Simulation summary

With N12, we obtain for Co7Ni3 in C2/m a volume of the unit cell (20 atoms) of 208.6 Å³.
With PET-OMAD-S+D3(BJ) (machine-learned potential), we obtain for alpha-quartz silicon dioxide in #154 a volume of the unit cell of 111.1 Å³, a number of formula units Z of 3 and a volume per atom of 12.35 Å³.
With r²SCAN, we obtain for Ti3W7N12 in #162 a volume of the unit cell of 225.9 Å³ and a number of atoms in the cell of 22.
Calculations on Mg2ZrS3O in #8 with LDA yield a volume of the unit cell (14 atoms) of 280.2 Å³ and a volume per atom of 20.01 Å³.
Calculations on NaMgAu2In2 in #164 with r²SCAN yield a volume of the unit cell (Z = 1) of 126.1 Å³.
With PET-OMat-S (machine-learned potential), we obtain for W2Cr2PN3 in #156 a volume of the unit cell (8 atoms) of 82.08 Å³.
Calculations on Zr3Si3N8 in #174 with PBE yield a volume of the unit cell of 193.8 Å³, a number of atoms in the cell of 14 and a volume per atom of 13.85 Å³.
Calculations on SrHf2O4F2 in #71 with r²SCAN+rVV10 yield a volume of the unit cell (Z = 2) of 220.5 Å³ and a volume per atom of 12.25 Å³.
With LDA, we obtain for Ti3S2Te4 in #156 a volume of the unit cell (Z = 1) of 202.6 Å³ and a volume per atom of 22.52 Å³.
With r²SCAN, we obtain for Cs3NaAg2F9 in #164 a volume of the unit cell of 258.2 Å³ and a number of atoms in the cell of 15.
With optPBE-vdW, we obtain for Mg2InBi in P4/mmm a volume of the unit cell (Z = 1) of 103.3 Å³.
With PBE, we obtain for naquite (iron monosilicide) a volume of the unit cell of 88.95 Å³ and a number of atoms in the cell of 8.